Simulation summary

Compound, Space group, Theory, Remark, Result, expt.
Pb5Ti5O14, P1, r2SCAN+U, -, energy above hull 108 meV/atom; density 7.41 g/cm³; formation energy with spin-orbit coupling -2.372 eV/atom, -
AlCa11P9, Iba2, r2SCAN, -, energy above hull 0.0 meV/atom; cohesive energy 4.04 eV/atom; density 2.58 g/cm³, -
PmS3Tb, Pnma, r2SCAN, 4f levels left out, energy above hull 0.0 meV/atom; density 5.88 g/cm³, -
alpha-lead orthovanadate, C2, r2SCAN, -, energy above hull 0.0 meV/atom; cohesive energy 5.19 eV/atom; density 7.11 g/cm³; formation energy with spin-orbit coupling -1.998 eV/atom, Pb3V2O8 (P21/c): formation enthalpy = -2374 kJ/mol (298 K)